{"compound": "Pt3SSe5", "space_group": "R3", "method": "r2SCAN+D3(BJ)", "volume of the unit cell (hexagonal axes) [Å³]": 559.1, "number of atoms in the cell": 27, "volume per atom [Å³]": 20.71}
{"compound": "BaCuZnAl", "space_group": "R3m, rhombohedral", "method": "LDA", "volume of the unit cell (hexagonal axes, Z = 3) [Å³]": 269.8}